Simulation summary

HSE06 run on Nb2Co in I4/mcm, #140, (110) plane strained biaxially by +3%, remaining dimensions unchanged finished: lowest Γ-point phonon frequency excluding acoustic modes (imaginary reported as negative) = 101.8 1/cm
r²SCAN+U run on CsNi2F6 in Fd-3m finished: root-mean-square displacement of Cs along one axis at 298 K = 0.159 Å, root-mean-square displacement of Ni along one axis at 298 K = 0.078 Å, root-mean-square displacement of F along one axis at 298 K = 0.123 Å
r²SCAN run on Sc12Ni6Te in Im-3 finished: nearest-neighbour Ni–Ni distance = 2.38 Å, dNN(Sc–Ni) = 2.40 Å, dNN(Sc–Te) = 3.24 Å
HSE06 run on ordered Mg0.5Zn0.5Se in I-42d, #122, Zn_Se finished: ε(0/−) − Ev = 2.96 eV, Ec − ε(0/−) = 0.10 eV
r²SCAN run on Zr6C2O in Pnnm, #58 finished: volume-normalized absorption cross section of a small nanosphere in water (400–700 nm) = 17 μm²/μm³, volume-normalized absorption cross section of a small nanosphere in water (700–1350 nm) = 6.5 μm²/μm³
r²SCAN+rVV10 run on Cs2Pd2RhS4 in Fmmm finished: opposite-spin valence band edge below the VBM = 0.37 eV, conduction band edge splitting ΔEc between spin channels = 0.69 eV
r²SCAN+rVV10 run on (ClF2)(BF4) in P21/c finished: G = 8.4 GPa, Young's modulus E = 21.4 GPa, Poisson coefficient = 0.28, crystallographic density Dx = 2.58 g/cm^3, K = 16.1 GPa, AU = 1.2
LDA run on ScNiZn4 in P-6m2, #187 finished: formation energy from the elements = -0.33 eV/atom
TM run on Ag5Cu2Au in Amm2 (remark: doubtful: it includes the strain energy of another functional's geometry) finished: formation energy from the elements = 0.05 eV/atom
r²SCAN run on Bi2Sc2AlN5 in R3m, #160 finished: lowest Γ-point phonon frequency excluding acoustic modes (imaginary reported as negative) = 24.34 1/cm
r²SCAN run on Ti3O in R-3c finished: lowest Γ-point phonon frequency excluding acoustic modes (imaginary reported as negative) = 160.8 1/cm
r²SCAN+rVV10 run on NaSnBi3 in R3m, #160 finished: bulk modulus B0 = 28 GPa
r²SCAN+rVV10 run on Al2Se3 in Cc, #9, 600 K finished: cutoff frequency for 50% of the phonon heat transport = 42 1/cm, cutoff frequency for 90% of the phonon heat transport = 103 1/cm
HSE06 run on SrCl2·6H2O in P321, #150 finished: optical permittivity ε_opt = 2.32, refractive index n = 1.52, birefringence Δn = 0.053, sub-gap reflectivity R = 0.043, electronic contribution to the polarizability = 15.8 Å³ per formula unit; vs lab value: refractive index = 1.5364 (at 589 nm)
r²SCAN run on Ra3SrZn2W2O12 in R3m, #160 finished: energy above the convex hull = 31 meV atom⁻¹, cohesive energy = 5.58 eV/atom, crystallographic density Dx = 8.85 g/cm^3, formation energy per atom including spin-orbit coupling = -2.614 eV/atom
r²SCAN+rVV10 run on VSb2Se7 in C2/m, #12 finished: formation energy from the elements = -0.33 eV/atom
HISS run on Ti5Ru4Al in P4/mmm, #123, (101) face, 12.0-Å-thick slab (remark: doubtful: it includes the strain energy of another functional's geometry) finished: E_surf = 2.94 J m-2
WC run on LiCu2Si in Fm-3m, #225, under 15 GPa finished: calculated band gap Eg = 0.00 eV
r²SCAN+U run on Cs2NaPuCl6 in Fm-3m, #225 finished: size of the spin moment per plutonium atom with spin-orbit interaction included = 4.53 Bohr magnetons, total spin moment M_spin with spin–orbit coupling (SOC) = 4.85 μB per formula unit
r²SCAN+rVV10 run on 1L-WSSe (S side down) supported on Cu(111) finished: work per unit area to rigidly separate the interface = 0.805 J m-2, vertical distance between the monolayer and the surface = 2.43 Å, WF of the contact = 5.04 eV, vacuum level with the sheet relative to that without it = -1.28 eV
r²SCAN+rVV10 run on GdFeO3-type BaZrS3 finished: root-mean-square displacement of Ba along one axis at 298 K = 0.119 Å, root-mean-square displacement of Zr along one axis at 298 K = 0.088 Å, root-mean-square displacement of S along one axis at 298 K = 0.109 Å
HSE06 run on SrMg2As2 in P-3m1, Sr vacancy finished: ε(0/−) − Ev = 0.05 eV, Ec − ε(0/−) = 1.90 eV, ε(−/2−) − Ev = 0.20 eV, Ec − ε(−/2−) = 1.75 eV
r²SCAN+rVV10 with HSE06 band edges run on tetragonal SnO2(110)/hexagonal CdS(10-10) heterointerface finished: ΔEv (SnO2 relative to CdS) = -1.53 eV, ΔEc (SnO2 relative to CdS) = -0.867 eV
r²SCAN+rVV10 run on ThNCl in P4/nmm finished: bulk modulus B0 = 96 GPa